DFT results

crystal & space group & method & result \\
\hline
K3NaHf2S6 & C2/m & r2SCAN & abs(C_Q) for Hf 51.1 MHz; highest ν_NQR(Hf) 10.9 MHz \\
Ti2CrNi9 & P4/mmm & r2SCAN & abs(C_Q) for Cr 1.56 MHz; highest ν_NQR(Cr) 0.781 MHz \\
CuPtPdMg & Pmmm & r2SCAN & abs(C_Q) for Pd 103 MHz; highest ν_NQR(Pd) 27.5 MHz; EFG V_zz (Cu) 1.60 ×10²¹ V/m²; copper electric field gradient (EFG) asymmetry parameter 0.93; abs(C_Q) for Cu 8.50 MHz; highest ν_NQR(Cu) 4.82 MHz \\
C3H5KN4O3S & P21/c & r2SCAN+rVV10 & abs(C_Q) for S 1.73 MHz; highest ν_NQR(S) 0.908 MHz \\
ZnNiCaBa & R3m & r2SCAN+rVV10 & abs(C_Q) for Ca 0.312 MHz; highest ν_NQR(Ca) 0.067 MHz; EFG V_zz (Ni) 2.94 ×10²¹ V/m²; nickel electric field gradient (EFG) asymmetry parameter 0.00; abs(C_Q) for Ni 11.5 MHz; highest ν_NQR(Ni) 5.75 MHz \\
ZnIr4Ca2Si3 & P-4m2 & r2SCAN & abs(C_Q) for Zn 1.88 MHz; highest ν_NQR(Zn) 0.563 MHz \\
ZrBaAs2 & R-3m & r2SCAN+rVV10 & abs(C_Q) for Zr 6.55 MHz; highest ν_NQR(Zr) 1.97 MHz; EFG V_zz (As) -1.20 ×10²¹ V/m²; arsenic electric field gradient (EFG) asymmetry parameter 0.00; abs(C_Q) for As 9.06 MHz; highest ν_NQR(As) 4.53 MHz \\
Ni2DyB2 & C2/c & r2SCAN & abs(C_Q) for B 0.816 MHz; highest ν_NQR(B) 0.430 MHz \\
KCdZn2B2O6F & P-31c & r2SCAN & abs(C_Q) for B 2.56 MHz; highest ν_NQR(B) 1.28 MHz; EFG V_zz (O) 5.80 ×10²¹ V/m²; oxygen electric field gradient (EFG) asymmetry parameter 0.85; abs(C_Q) for O 3.59 MHz; highest ν_NQR(O) 0.973 MHz \\
Bi2BeFr4 & R-3m & r2SCAN+rVV10 & abs(C_Q) for Bi 69.7 MHz; highest ν_NQR(Bi) 11.6 MHz \\
Ni3SnSe2S2 & C2 & r2SCAN & abs(C_Q) for S 15.3 MHz; highest ν_NQR(S) 7.70 MHz \\
PdSr2Sb & P21/m & r2SCAN+rVV10 & abs(C_Q) for Sb 97.2 MHz; highest ν_NQR(Sb) 29.1 MHz \\
SnAlAu2La & P4/nmm & r2SCAN & abs(C_Q) for Al 2.79 MHz; highest ν_NQR(Al) 0.836 MHz; EFG V_zz (Sn) 5.07 ×10²¹ V/m²; tin electric field gradient (EFG) asymmetry parameter 0.00 \\
Na2Ba6Nb2O17P2 & P-3m1 & r2SCAN & abs(C_Q) for Nb 9.47 MHz; highest ν_NQR(Nb) 1.58 MHz; EFG V_zz (P) -1.51 ×10²¹ V/m²; phosphorus electric field gradient (EFG) asymmetry parameter 0.00 \\
MgK2SiTe4 & I-42m & r2SCAN+rVV10 & abs(C_Q) for Mg 3.46 MHz; highest ν_NQR(Mg) 1.04 MHz; EFG V_zz (Si) -0.136 ×10²¹ V/m²; silicon electric field gradient (EFG) asymmetry parameter 0.00; EFG V_zz (Te) 47.7 ×10²¹ V/m²; tellurium electric field gradient (EFG) asymmetry parameter 0.28 \\
SnCrLiF6 & P312 & r2SCAN+U & abs(C_Q) for Cr 1.12 MHz; highest ν_NQR(Cr) 0.560 MHz; EFG V_zz (Sn) -3.22 ×10²¹ V/m²; tin electric field gradient (EFG) asymmetry parameter 0.00; EFG V_zz (F) 7.93 ×10²¹ V/m²; fluorine electric field gradient (EFG) asymmetry parameter 0.48 \\
SnNaCsF6 & P312 & r2SCAN & abs(C_Q) for Na 1.45 MHz; highest ν_NQR(Na) 0.726 MHz; EFG V_zz (Sn) 1.08 ×10²¹ V/m²; tin electric field gradient (EFG) asymmetry parameter 0.00; EFG V_zz (F) 10.7 ×10²¹ V/m²; fluorine electric field gradient (EFG) asymmetry parameter 0.05 \\
C16H18N4Na2O12V2 & P-1 & r2SCAN+rVV10 & abs(C_Q) for V 5.41 MHz; highest ν_NQR(V) 1.05 MHz \\
Sc2TaIr5B2 & P4/mbm & r2SCAN & abs(C_Q) for Ta 431 MHz; highest ν_NQR(Ta) 92.4 MHz; boron electric field gradient (EFG) asymmetry parameter 0.18 \\
SrPdIn & C2/m & r2SCAN & abs(C_Q) for Pd 184 MHz; highest ν_NQR(Pd) 55.0 MHz; EFG V_zz (In) 9.13 ×10²¹ V/m²; indium electric field gradient (EFG) asymmetry parameter 0.48; abs(C_Q) for In 170 MHz; highest ν_NQR(In) 27.9 MHz \\
BaCa2MgPt & P4/mmm & r2SCAN & abs(C_Q) for Mg 16.4 MHz; highest ν_NQR(Mg) 4.91 MHz \\
CaNi2Ga & R-3m & r2SCAN & abs(C_Q) for Ni 14.1 MHz; highest ν_NQR(Ni) 7.05 MHz; EFG V_zz (Ga) 13.3 ×10²¹ V/m²; gallium electric field gradient (EFG) asymmetry parameter 0.00; abs(C_Q) for Ga 54.8 MHz; highest ν_NQR(Ga) 27.4 MHz \\
GaAu4MgSc2 & R-3m & r2SCAN & abs(C_Q) for Mg 1.38 MHz; highest ν_NQR(Mg) 0.415 MHz; EFG V_zz (Ga) 0.74 ×10²¹ V/m²; gallium electric field gradient (EFG) asymmetry parameter 0.00; abs(C_Q) for Ga 3.07 MHz; highest ν_NQR(Ga) 1.54 MHz \\
BaSrAs6 & Cm & r2SCAN+rVV10 & abs(C_Q) for Sr 18.1 MHz; highest ν_NQR(Sr) 2.88 MHz \\
C2H9N4NaO3S & P-1 & r2SCAN+rVV10 & abs(C_Q) for S 38.7 MHz; highest ν_NQR(S) 19.7 MHz \\
Zn5Ni4Sc2 & Fmmm & r2SCAN & abs(C_Q) for Ni 9.17 MHz; highest ν_NQR(Ni) 4.59 MHz \\
NbON & P21/m & r2SCAN & abs(C_Q) for O 1.12 MHz; highest ν_NQR(O) 0.332 MHz; EFG V_zz (N) -1.37 ×10²¹ V/m²; nitrogen electric field gradient (EFG) asymmetry parameter 0.13; abs(C_Q) for N 0.679 MHz; highest ν_NQR(N) 0.531 MHz \\
FeBaKO3 & Cmce & r2SCAN+U & abs(C_Q) for Ba 42.0 MHz; highest ν_NQR(Ba) 23.2 MHz; EFG V_zz (Fe) 4.58 ×10²¹ V/m²; iron electric field gradient (EFG) asymmetry parameter 0.54 \\
NiRb2O2 & I4/mmm & r2SCAN+U & abs(C_Q) for Ni 2.39 MHz; highest ν_NQR(Ni) 1.20 MHz; EFG V_zz (O) -0.33 ×10²¹ V/m²; oxygen electric field gradient (EFG) asymmetry parameter 0.00; abs(C_Q) for O 0.202 MHz; highest ν_NQR(O) 0.061 MHz \\
C10H4F2I2N2 & C2/c & r2SCAN+rVV10 & abs(C_Q) for I 1975 MHz; highest ν_NQR(I) 590 MHz; EFG V_zz (F) 26.7 ×10²¹ V/m²; fluorine electric field gradient (EFG) asymmetry parameter 0.22 \\
AlZn11Ba & C2/m & r2SCAN & abs(C_Q) for Al 2.31 MHz; highest ν_NQR(Al) 0.625 MHz \\
TiNbP3O12 & R3c & r2SCAN & abs(C_Q) for Nb 19.1 MHz; highest ν_NQR(Nb) 3.19 MHz; EFG V_zz (P) -2.02 ×10²¹ V/m²; phosphorus electric field gradient (EFG) asymmetry parameter 0.42 \\